Simulation summary

DFT-HSE06 run on alpha-FeSi2, uniaxial [001] strain of +2%, laterally clamped finished: lowest ω_opt(Γ) (< 0 if imaginary) = 226.9 cm⁻¹
GFN1-xTB (tight binding) run on TaW6 (R-3m) finished: B_0 = 320 GPa
DFT-r2SCAN run on ZrWCr (Imma, No. 74) finished: ρλ along the worst axis = 31.9 ×10⁻¹⁶ Ω m²
r2SCAN+U and HSE06 run on Sr4LaMn5O13 (Pm, No. 6) (remark: signs depend on the cell's orientation) finished: piezoelectric stress constant (e11) = 0.08 C/m2, piezoelectric stress constant (e12) = -0.07 C/m2, piezoelectric stress constant (e13) = 0.12 C/m2, piezoelectric stress constant (e15) = 0.01 C/m2, piezoelectric stress constant (e24) = 0.07 C/m2, piezoelectric stress constant (e26) = -0.02 C/m2
r2SCAN+U run on Zn2WO4 (C2/c, No. 15) finished: first-neighbor distance r(W–O) = 1.78 Å, first-neighbor distance r(Zn–O) = 1.99 Å
PBEsol+D3(BJ) run on BaSiTe3(1 0 0) (P-1, No. 2), slab thickness = 22.6 Å (remark: doubtful: it includes the strain energy of another functional's geometry) finished: surface formation energy = 0.32 J m-2
DFT-PBEsol run on MoP2 (Cmc21), +1.6% biaxial strain in the (001) plane finished: volume = 14.7 Å³/atom
WC run on La2CuSi (Pmmm, No. 47) finished: density of states N(E) averaged over approximately E_F ± 0.2 eV = 0.789 states/eV per atom
DFT-PBEsol run on NaHg2GaS4 (I-42m, No. 121) finished: electron effective mass m* = 0.12 m0
r2SCAN+rVV10 run on Fd-3m YNi2(110) on Pnma ScAlO3(100) finished: minimum interfacial distance = 1.92 Å, interfacial dipole = 0.698 eV
DFT-r2SCAN run on Sc4Pd5Cu (P4/mmm, No. 123) (remark: metallic, and in good metals electrons carry most of the heat) finished: Pugh ratio (K/G) = 3.57, v_l = 4.78 km s⁻¹, shear wave velocity = 2.16 km s⁻¹, average acoustic velocity = 2.43 km s⁻¹, Debye characteristic temperature = 283 K, minimal lattice thermal conductivity (k_min) = 0.77 W/m·K
DFT-r2SCAN run on ZrIrGe2 (Immm, No. 71) finished: ħω_p = 2.91 eV, rms electron group velocity at E_F = 4.25 ×10⁵ m/s, bulk resistivity × electron mean free path = 26.3 ×10⁻¹⁶ Ω m², minimum unscreened plasma frequency = 2.52 eV, highest plasma frequency ω_p in any direction = 3.26 eV, resistivity scaling figure of merit ρλ for the best axis = 21.8 ×10⁻¹⁶ Ω m²
r2SCAN+rVV10 run on Ba2IrPdN (P4/mmm, No. 123), Ir-193 Mossbauer data finished: δ(Ir) relative to metallic Ir = 2.08 mm/s
r2SCAN with HSE06 band edges run on HfTiO4 (I41/a, No. 88), H_i finished: transition level ε(0/+) measured from the VBM = 3.88 eV, donor ionization energy (0/+) = 1.09 eV
r2SCAN+rVV10 run on LaAuBi2 (I4/mmm) finished: stiffness coefficient c11 = 99.2 GPa, stiffness coefficient c12 = 47.8 GPa, stiffness coefficient c13 = 57.7 GPa, stiffness coefficient c33 = 76.9 GPa, stiffness coefficient c44 = 23.2 GPa, stiffness coefficient c66 = 38.4 GPa
PBEsol0 run on Mg3PbZn2S6 (P1, No. 1) finished: calculated bandgap = 3.22 eV